Calculated properties

We ran DFT (r2SCAN) on Mn4P6N12S [I-43m] and found that its mean Bader charge on manganese atoms is 1.39 e, its mean Bader charge on phosphorus atoms is 3.65 e, its mean Bader charge on nitrogen atoms is -2.18 e and its mean Bader charge on sulfur atoms is -1.27 e.
When C3H3NO2S2 [P2_1/c] is calculated with r²SCAN+rVV10, the mean Bader charge on carbon atoms is -0.06 e, the mean Bader charge on hydrogen atoms is 0.14 e, the mean Bader charge on oxygen atoms is -0.55 e, the mean Bader charge on nitrogen atoms is 0.19 e and the mean Bader charge on sulfur atoms is 0.34 e.
We ran DFT (r2SCAN) on MgCu2In [P6_3/mmc] and found that its mean Bader charge on magnesium atoms is 1.58 e, its mean Bader charge on copper atoms is -0.77 e and its mean Bader charge on indium atoms is -0.05 e.
We ran DFT (r2SCAN) on Sc8P3OS4 [R-3m] and found that its mean Bader charge on scandium atoms is 1.67 e, its mean Bader charge on phosphorus atoms is -1.92 e, its mean Bader charge on oxygen atoms is -1.55 e and its mean Bader charge on sulfur atoms is -1.52 e.
We ran r²SCAN+rVV10 on LiTl2GaI4 [P2/m] and found that its mean Bader charge on lithium atoms is 0.92 e, its mean Bader charge on thallium atoms is 0.57 e, its mean Bader charge on gallium atoms is 0.55 e and its mean Bader charge on iodine atoms is -0.65 e.
We ran DFT (r2SCAN) on Sc3CoGa2 [Pnma] and found that its mean Bader charge on scandium atoms is 1.44 e, its mean Bader charge on cobalt atoms is -1.23 e and its mean Bader charge on gallium atoms is -1.55 e.
We ran DFT (r2SCAN) on Nb2Co4P3 [P-62m] and found that its mean Bader charge on niobium atoms is 1.42 e, its mean Bader charge on cobalt atoms is -0.06 e and its mean Bader charge on phosphorus atoms is -0.87 e.
We ran DFT (r2SCAN) on Lu6Zn23 [Fm-3m] and found that its mean Bader charge on lutetium atoms is 1.38 e and its mean Bader charge on zinc atoms is -0.36 e.
When NaMoCl6 [P4_2/m] is calculated with r²SCAN+U+rVV10, the mean Bader charge on sodium atoms is 0.89 e, the mean Bader charge on molybdenum atoms is 2.18 e and the mean Bader charge on chlorine atoms is -0.51 e.
When SrSe3 [Aea2] is calculated with r²SCAN+rVV10, the mean Bader charge on strontium atoms is 1.53 e and the mean Bader charge on selenium atoms is -0.51 e.
We ran DFT (r2SCAN) on SrAg2F11 [I4/mcm] and found that its mean Bader charge on silver atoms is 1.92 e, its mean Bader charge on strontium atoms is 1.79 e and its mean Bader charge on fluorine atoms is -0.51 e.
When Ba2PtZn7 [P-4m2] is calculated with DFT (r2SCAN), the mean Bader charge on barium atoms is 1.24 e, the mean Bader charge on platinum atoms is -1.11 e and the mean Bader charge on zinc atoms is -0.20 e.
When C6H8Cl2O4Pb2 [P21/c] is calculated with r²SCAN+rVV10, the mean Bader charge on lead atoms is 1.46 e, the mean Bader charge on hydrogen atoms is 0.03 e, the mean Bader charge on carbon atoms is 0.56 e, the mean Bader charge on oxygen atoms is -1.28 e and the mean Bader charge on chlorine atoms is -0.70 e.
When Ti4Co8Ga3Ge [R-3m] is calculated with DFT (r2SCAN), the mean Bader charge on titanium atoms is 1.36 e, the mean Bader charge on cobalt atoms is -0.61 e, the mean Bader charge on gallium atoms is -0.06 e and the mean Bader charge on germanium atoms is -0.39 e.
When Pd2AuIn [Pmma] is calculated with DFT (r2SCAN), the mean Bader charge on palladium atoms is -0.25 e, the mean Bader charge on gold atoms is -0.28 e and the mean Bader charge on indium atoms is 0.78 e.
We ran DFT (r2SCAN) on URh2Ge2 [P4/nmm] and found that its mean Bader charge on uranium atoms is 1.66 e, its mean Bader charge on rhodium atoms is -0.86 e and its mean Bader charge on germanium atoms is 0.03 e.
We ran r²SCAN+rVV10 on C14H12F12I2N2 [P-1] and found that its mean Bader charge on carbon atoms is 0.69 e, its mean Bader charge on hydrogen atoms is 0.04 e, its mean Bader charge on nitrogen atoms is -1.34 e, its mean Bader charge on iodine atoms is 0.24 e and its mean Bader charge on fluorine atoms is -0.67 e.
We ran DFT (r2SCAN) on Y6TaO12 [R-3] and found that its mean Bader charge on yttrium atoms is 2.24 e, its mean Bader charge on tantalum atoms is 3.03 e and its mean Bader charge on oxygen atoms is -1.37 e.
When La2Cu4ZnAl3 [P-4m2] is calculated with DFT (r2SCAN), the mean Bader charge on lanthanum atoms is 1.47 e, the mean Bader charge on copper atoms is -1.40 e, the mean Bader charge on zinc atoms is -0.13 e and the mean Bader charge on aluminum atoms is 0.93 e.
We ran DFT (r2SCAN) on V8MoCr2 [C2/m] and found that its mean Bader charge on vanadium atoms is 0.24 e, its mean Bader charge on molybdenum atoms is -0.97 e and its mean Bader charge on chromium atoms is -0.46 e.
When Zr3FeGa3Ge2 [P-62m] is calculated with DFT (r2SCAN), the mean Bader charge on zirconium atoms is 1.40 e, the mean Bader charge on iron atoms is -0.73 e, the mean Bader charge on gallium atoms is -0.19 e and the mean Bader charge on germanium atoms is -1.46 e.
We ran DFT (r2SCAN) on Ag5OF4 [I4/m] and found that its mean Bader charge on silver atoms is 0.79 e, its mean Bader charge on oxygen atoms is -0.97 e and its mean Bader charge on fluorine atoms is -0.74 e.
We ran DFT (r2SCAN) on NbCuGa [I4/mmm] and found that its mean Bader charge on niobium atoms is 0.94 e, its mean Bader charge on copper atoms is -0.29 e and its mean Bader charge on gallium atoms is -0.65 e.
When ErOsB2 [Pnma] is calculated with DFT (r2SCAN), the mean Bader charge on erbium atoms is 1.61 e, the mean Bader charge on osmium atoms is -0.55 e and the mean Bader charge on boron atoms is -0.53 e.